{"compound": "monoclinic SrHf4Te8", "space_group": "C2/m", "method": "r2SCAN+rVV10", "E_above_hull [meV per atom]": 42, "cohesive energy of the solid [eV/atom]": 4.83, "Fermi-level density of states [per eV per atom]": 0.37, "unenhanced Sommerfeld coefficient γ [mJ/(mol K²)]": 11.3, "calculated density [g/cc]": 6.92, "SOC-corrected formation energy [eV/atom]": -1.070}
{"compound": "La6Al2CO", "space_group": "Fm-3m", "method": "r²SCAN", "E_above_hull [meV per atom]": 0.0, "cohesive energy of the solid [eV/atom]": 5.04, "Fermi-level density of states [per eV per atom]": 0.48, "unenhanced Sommerfeld coefficient γ [mJ/(mol K²)]": 11.3, "calculated density [g/cc]": 5.63}
{"compound": "Mg3TiNi2", "space_group": "Fd-3m", "method": "r²SCAN", "E_above_hull [meV per atom]": 0.0, "cohesive energy of the solid [eV/atom]": 3.44, "Fermi-level density of states [per eV per atom]": 0.43, "unenhanced Sommerfeld coefficient γ [mJ/(mol K²)]": 6.12, "calculated density [g/cc]": 4.09}
{"compound": "orthorhombic Pd6Pt5Sn", "space_group": "Cmmm", "method": "r²SCAN", "E_above_hull [meV per atom]": 15, "cohesive energy of the solid [eV/atom]": 4.87, "Fermi-level density of states [per eV per atom]": 1.04, "unenhanced Sommerfeld coefficient γ [mJ/(mol K²)]": 29.3, "calculated density [g/cc]": 15.6, "SOC-corrected formation energy [eV/atom]": -0.175}
{"compound": "VPt8", "space_group": "I4/mmm", "method": "r²SCAN", "E_above_hull [meV per atom]": 0.0, "cohesive energy of the solid [eV/atom]": 5.86, "Fermi-level density of states [per eV per atom]": 1.00, "unenhanced Sommerfeld coefficient γ [mJ/(mol K²)]": 21.24, "calculated density [g/cc]": 19.87, "SOC-corrected formation energy [eV/atom]": -0.281}
{"compound": "orthorhombic Ni5GaAs2", "space_group": "Immm", "method": "r²SCAN", "E_above_hull [meV per atom]": 42, "cohesive energy of the solid [eV/atom]": 4.25, "Fermi-level density of states [per eV per atom]": 0.68, "unenhanced Sommerfeld coefficient γ [mJ/(mol K²)]": 12.80, "calculated density [g/cc]": 8.45}
{"compound": "monoclinic SrPtAs2", "space_group": "P2/m", "method": "r²SCAN", "E_above_hull [meV per atom]": 46, "cohesive energy of the solid [eV/atom]": 4.24, "Fermi-level density of states [per eV per atom]": 0.11, "unenhanced Sommerfeld coefficient γ [mJ/(mol K²)]": 1.00, "calculated density [g/cc]": 7.59, "SOC-corrected formation energy [eV/atom]": -0.923}
{"compound": "hexagonal Sr2PdCuAs2", "space_group": "P-6m2", "method": "r²SCAN", "E_above_hull [meV per atom]": 0.0, "cohesive energy of the solid [eV/atom]": 3.91, "Fermi-level density of states [per eV per atom]": 0.21, "unenhanced Sommerfeld coefficient γ [mJ/(mol K²)]": 3.00, "calculated density [g/cc]": 5.94}
{"compound": "tetragonal V5Cr4", "space_group": "I4/mmm", "method": "r²SCAN", "E_above_hull [meV per atom]": 37, "cohesive energy of the solid [eV/atom]": 4.11, "Fermi-level density of states [per eV per atom]": 0.89, "unenhanced Sommerfeld coefficient γ [mJ/(mol K²)]": 18.99, "calculated density [g/cc]": 6.79}
{"compound": "monoclinic Zr3ZnIn", "space_group": "P2_1/m", "method": "r²SCAN", "E_above_hull [meV per atom]": 70, "cohesive energy of the solid [eV/atom]": 4.46, "Fermi-level density of states [per eV per atom]": 0.57, "unenhanced Sommerfeld coefficient γ [mJ/(mol K²)]": 6.70, "calculated density [g/cc]": 7.19}
{"compound": "Ti3Ir2Pt", "space_group": "P4/mmm", "method": "r²SCAN", "E_above_hull [meV per atom]": 24, "cohesive energy of the solid [eV/atom]": 6.61, "Fermi-level density of states [per eV per atom]": 0.72, "unenhanced Sommerfeld coefficient γ [mJ/(mol K²)]": 10.14, "calculated density [g/cc]": 13.27, "SOC-corrected formation energy [eV/atom]": -0.940}
{"compound": "tetragonal Ba2RhZn3Ge4", "space_group": "P-4m2", "method": "r²SCAN", "E_above_hull [meV per atom]": 102, "cohesive energy of the solid [eV/atom]": 3.38, "Fermi-level density of states [per eV per atom]": 0.59, "unenhanced Sommerfeld coefficient γ [mJ/(mol K²)]": 13.9, "calculated density [g/cc]": 6.74}